DFT results

Formula  Symmetry  Functional  Result
Sb2TeSe2  R3m, no. 160  r2SCAN+rVV10  unit cell volume (hexagonal axes, Z = 3) 435.5 Å³
MnP-type PdSi  Pnma  PBEsol  unit cell volume (Z = 4) 116.3 Å³; volume per atom 14.54 Å³
Zn2PCl  P3m1, no. 156  PBE+D3(BJ)  unit cell volume (Z = 1) 88.81 Å³; volume per atom 22.20 Å³
Sc2ZrIn  Pmmm, no. 47  LDA  unit cell volume (Z = 1) 85.28 Å³; volume per atom 21.32 Å³